DFT results

Al4PBiSb2 [No. 115] was studied in PET-OMat-S (machine-learned potential), where its cell volume (8 atoms) equals 226.4 Å³ and its volume per atom equals 28.30 Å³.
Within HSE06 hybrid DFT, MnP-type NiGe is found to have a cell volume of 105.3 Å³ and a number of atoms in the cell of 8.
Within AM05, Cd3HgSb4As4 [No. 160] is found to have a cell volume (hexagonal axes) of 885.4 Å³ and a number of formula units Z of 3.
Within PET-MAD-S 1.6 (machine-learned potential), MoGe [No. 62] is found to have a cell volume of 128.8 Å³ and a number of atoms in the cell of 8.
Within r2SCAN meta-GGA, CaNi3B [No. 99] is found to have a cell volume of 62.14 Å³, a number of atoms in the cell of 5 and a volume per atom of 12.43 Å³.
Within r2SCAN+rVV10, CsUS3 [No. 194] is found to have a cell volume of 318.7 Å³, a number of formula units Z of 2 and a volume per atom of 31.87 Å³.
K2Li2ThO4 [C2/m] was studied in HSE06 hybrid DFT, where its cell volume equals 289.9 Å³, its number of atoms in the cell equals 18 and its volume per atom equals 16.11 Å³.
pyrite-type MnTe2 [Pa-3] was studied in vdW-DF2, where its cell volume equals 364.8 Å³ and its number of atoms in the cell equals 12.
CsCl-type MgPd [No. 221] was studied in PET-MAD-S 1.6 (machine-learned potential), where its cell volume equals 31.38 Å³, its number of formula units Z equals 1 and its volume per atom equals 15.69 Å³.
Within SOGGA, HgF2 [No. 225] is found to have a cell volume of 170.0 Å³ and a number of formula units Z of 4.
V6BeSn [No. 200] was studied in DFT (PBE), where its cell volume equals 111.0 Å³ and its number of atoms in the cell equals 8.
hexagonal WC was studied in PET-MAD-S 1.6 (machine-learned potential), where its cell volume (Z = 1) equals 21.07 Å³.
Within DFT (PBEsol), CoPt2 [No. 139] is found to have a cell volume (Z = 2) of 81.82 Å³ and a volume per atom of 13.64 Å³.
Within GFN1-xTB (tight binding), Nb2Se3 [P21/m] is found to have a cell volume (10 atoms) of 181.7 Å³.
Na5Ca2N [P-3m1] was studied in r2SCAN+rVV10, where its cell volume (8 atoms) equals 249.7 Å³.
W5Ti3 [P-4m2] was studied in DFT (PBEsol), where its cell volume (8 atoms) equals 126.8 Å³.
Within DFT (PBE), CoNi3Cu8 [No. 221] is found to have a cell volume of 166.8 Å³ and a number of atoms in the cell of 12.
W3Pt6Co2Cu [No. 65] was studied in EAM (force field), where its cell volume equals 351.8 Å³, its number of formula units Z equals 2 and its volume per atom equals 14.66 Å³.
LuSc3CS3 [No. 38] was studied in PET-OMAD-S (machine-learned potential), where its cell volume (Z = 2) equals 263.2 Å³.
Within DFT (PBEsol), WTiO4 [No. 14] is found to have a cell volume (12 atoms) of 129.7 Å³.
Within r2SCAN meta-GGA, CsLa(SeO4)2 [No. 147] is found to have a cell volume of 247.1 Å³ and a number of atoms in the cell of 12.
Ti2SnB [No. 63] was studied in r2SCAN meta-GGA, where its cell volume (Z = 4) equals 233.6 Å³.
Within r2SCAN meta-GGA, Hf5Co4Pd [No. 123] is found to have a cell volume of 163.8 Å³ and a number of atoms in the cell of 10.
Within r2SCAN meta-GGA, Pd2Au3Ga2 [No. 12] is found to have a cell volume of 224.8 Å³, a number of formula units Z of 2 and a volume per atom of 16.06 Å³.
Within PET-OMAD-S+D3(BJ) (machine-learned potential), LiLuC [F-43m] is found to have a cell volume (12 atoms) of 157.2 Å³.
Within DFT (PBEsol), NbCo2 [No. 141] is found to have a cell volume (24 atoms) of 293.5 Å³.
Within DFT (PBEsol), Sr3GeO4 [No. 38] is found to have a cell volume (16 atoms) of 256.6 Å³ and a volume per atom of 16.04 Å³.
Ag3Ga2AlSe6 [I-4] was studied in DFT (PBEsol), where its cell volume (Z = 4) equals 1163 Å³ and its volume per atom equals 24.22 Å³.
LiPbGaF6 [No. 163] was studied in r2SCAN meta-GGA, where its cell volume equals 243.2 Å³, its number of atoms in the cell equals 18 and its volume per atom equals 13.51 Å³.
MnNiSiO4 [No. 62] was studied in PBE+U, where its cell volume (Z = 4) equals 311.6 Å³ and its volume per atom equals 11.13 Å³.
Sc3PtCu2Al3 [No. 189] was studied in r2SCAN meta-GGA, where its cell volume (Z = 1) equals 153.2 Å³.
Within r2SCAN+rVV10, Tl4TiO4 [I41/a] is found to have a cell volume (36 atoms) of 819.7 Å³.